Calculated properties

Within r²SCAN+U shifted to the HSE06 gap, strontium iron ruthenium oxide (SrFeRuO₆) (P312, no. 149) is found to have a calculated onset above band gap of 0.42 eV, an onset of direct absorption at 10 per μm of 2.45 eV, a direct absorption at 589 nm of 1.0 per μm and an efficiency of an ideal solar cell 0.5 μm thick by direct absorption of 20.4 %. filled skutterudite YRu₄P₁₂ was studied in DFT-r2SCAN, where its unscreened plasma energy of free electrons equals 1.62 eV, its lowest plasmon equals 21.90 eV, its interband onset equals 0.32 eV, its sunlight absorbed by an opaque piece equals 58 %, its daylight through a 10 nm film equals 28 % and its mean interband ε2 from 800 to 2500 nm equals 7.5. the Sc₂GeSe (0 0 1) surface (P4/nmm, no. 129) was studied in DFT-r2SCAN, where its surface energy equals 0.39 J/m². ordered In₀.₅Ga₀.₅Te₀.₅Se₀.₅ (P3m1, no. 156) was studied in r²SCAN+rVV10, where its bulk over shear modulus equals 1.74, its longitudinal sound speed equals 2.90 km/s, its transverse sound speed equals 1.65 km/s, its mean sound speed equals 1.84 km/s, its Debye temperature equals 176 K and its minimum lattice thermal conductivity equals 0.36 W/(m K). Within DFT-r2SCAN, barium pyrosulfate (BaS₂O₇) (P1̄, no. 2) (remark: without LO-TO splitting) is found to have a top optical phonon of 1342 cm⁻¹. Within DFT-HSE06, NaWO3 (Pm-3m) is found to have a sizes of the largest moments within atomic spheres (W) of 0.11 μB. Within r²SCAN+rVV10, rubidium tetrathiophosphate (Rb₃PS₄) (Pnma, no. 62) is found to have a rms displacement at 298 K (S, a) of 0.144 Å, a rms displacement at 298 K (S, b) of 0.163 Å and a rms displacement at 298 K (S, c) of 0.147 Å. ordered Ba₀.₂₅Ca₀.₇₅S (P4/mmm, no. 123) (pressurized to 2 GPa) was studied in DFT-PBEsol, where its volume equals 24.3 Å³ per atom. Within r²SCAN with HSE06 band edges, crystalline YZrN2 on amorphous Al2O3 with 7 O/nm² between them (remark: a learned potential made the glass; doubtful) is found to have a hole barrier of 2.241 eV. ordered AlAs₀.₅Sb₀.₅ (C222, no. 21) was studied in revTPSS, where its volume equals 26.0 Å³ per atom. Ge₃S₂Cl₂ (C2/m, no. 12) was studied in r²SCAN+rVV10, where its hole density of states mass equals 2.2 m_e, its effective density of valence states at 300 K equals 8.1e+19 per cm³ and its distance to the next valence band equals 0.81 eV. Within DFT-PBEsol, ordered Mg₀.₅Cd₀.₅Te (Cm, no. 8) is found to have a calculated band gap of 1.45 eV. ordered Rb₀.₅K₀.₅SnAs (P3m1, no. 156) was studied in r²SCAN with spin–orbit coupling, where its r2SCAN gap with the coupling equals 0.63 eV. intermetallic BaIrAl₆ (P4/mmm, no. 123) was studied in DFT-r2SCAN, where its unscreened plasma energy of free electrons equals 4.83 eV, its least unscreened plasma energy over polarisations equals 3.45 eV, its lowest plasmon equals 12.92 eV, its plasmonic quality −ε1/ε2 at 633 nm equals 0.05, its sunlight absorbed by an opaque piece equals 39 % and its daylight through a 10 nm film equals 31 %. CuSi2N3 (Imm2) was studied in DFT-r2SCAN, where its shear modulus equals 131 GPa and its Young's modulus equals 330 GPa. monocalcium aluminate (CaAl₂O₄) (P6₃, no. 173) was studied in DFT-r2SCAN, where its bulk over shear modulus equals 1.83, its longitudinal sound speed equals 7.06 km/s, its transverse sound speed equals 3.97 km/s, its mean sound speed equals 4.42 km/s, its Debye temperature equals 563 K and its minimum lattice thermal conductivity equals 1.5 W/(m K).